Calculated properties

| Crystal | Space group | Functional | Result |
|---|---|---|---|
| monoclinic WO2 | P21/c | B3LYP | volume of the conventional unit cell (Z = 4) 135.7 Å³ |
| Pb₂CdSnTe₄ | No. 160 | DFT-r2SCAN | volume of the conventional unit cell (hexagonal axes, Z = 3) 779.1 Å³; volume per atom 32.46 Å³ |
| Te-I | - | PET-OMat-S+D3(BJ) (machine-learned potential) | volume of the conventional unit cell (3 atoms) 98.20 Å³ |
| Hg2(CN2)Cl2 | P21/c | DFT-r2SCAN | volume of the conventional unit cell 570.6 Å³; number of formula units Z 4; volume per atom 20.38 Å³ |
| MnRu2As | Fm-3m | SevenNet-0 (machine-learned potential) | volume of the conventional unit cell 219.4 Å³; number of atoms in the cell 16 |
| Al2AsP | P-4m2 | DFT-PBEsol | volume of the conventional unit cell (4 atoms) 86.60 Å³; volume per atom 21.65 Å³ |
| Ti3Ni3In2Ga | Amm2 | DFT-r2SCAN | volume of the conventional unit cell (Z = 2) 272.2 Å³; volume per atom 15.12 Å³ |
| Pb₂NbIrO₆ | No. 225 | DFT (LDA) | volume of the conventional unit cell 497.9 Å³; number of formula units Z 4 |
| RbAu₃AsI | No. 156 | DFT-PBE | volume of the conventional unit cell (6 atoms) 214.1 Å³ |
| VAl | No. 51 | DFT-r2SCAN | volume of the conventional unit cell 57.36 Å³; number of formula units Z 2; volume per atom 14.34 Å³ |
| TiV₄Ir₅ | No. 51 | DFT-r2SCAN | volume of the conventional unit cell (40 atoms) 557.2 Å³ |
| ScInTe₂ | No. 166 | vdW-DF | volume of the conventional unit cell (hexagonal axes, Z = 3) 408.5 Å³; volume per atom 34.04 Å³ |
| KTl₂HoCl₆ | No. 148 | r2SCAN+rVV10 | volume of the conventional unit cell (hexagonal axes) 935.7 Å³; number of atoms in the cell 30 |
| YNi₂Si₂ | No. 139 | DFT (LDA) | volume of the conventional unit cell (10 atoms) 141.9 Å³ |
| Y₂BiTe | No. 166 | MACE-MPA-0 (machine-learned potential) | volume of the conventional unit cell (hexagonal axes, 12 atoms) 367.6 Å³ |
| L21 Pd₂MnSn | - | PBE0 | volume of the conventional unit cell (16 atoms) 265.3 Å³; volume per atom 16.58 Å³ |
| B2 AuZn | - | DFT-PBEsol | volume of the conventional unit cell (Z = 1) 30.66 Å³ |
| hexagonal TiB₂ | - | PET-MAD-S 1.6 (machine-learned potential) | volume of the conventional unit cell (3 atoms) 25.62 Å³ |
| K3CdB5O10 | P21/c | revPBE+D3 | volume of the conventional unit cell (Z = 4) 1072 Å³ |
| Ga(OH)2Cl | Cc | DFT-r2SCAN | volume of the conventional unit cell 285.4 Å³; number of formula units Z 4; volume per atom 11.89 Å³ |
| SrMgSe₂ | No. 123 | DFT (LDA) | volume of the conventional unit cell 99.82 Å³; number of atoms in the cell 4; volume per atom 24.95 Å³ |
| SrCuO₂ | No. 65 | DFT-PBEsol | volume of the conventional unit cell 103.4 Å³; number of atoms in the cell 8 |
| Yb2Ti2O7 | Fd-3m | DFT-r2SCAN | volume of the conventional unit cell (Z = 8) 1005 Å³; volume per atom 11.42 Å³ |
| Pt₇Sb | No. 225 | PET-OMat-S (machine-learned potential) | volume of the conventional unit cell (Z = 4) 519.7 Å³ |